Computed values

| crystal | space group | case | functional | result |
|---|---|---|---|---|
| Nd2Ru5B4 | Fmmm | (010) surface | r²SCAN | ΔE_O* (r2SCAN) -2.32 eV; ΔE_N* (r2SCAN) -1.72 eV; difference in adsorption energies (N minus O) at the r²SCAN level 0.60 eV |
| (0001)-oriented Pd2Ni3 surface | R-3m | - | r²SCAN | ΔE_O* (r2SCAN) 1.97 eV; DFT-r2SCAN OOH adsorption energy 3.95 eV; atomic oxygen adsorption energy minus OOH adsorption energy from the r²SCAN meta-GGA -1.98 eV |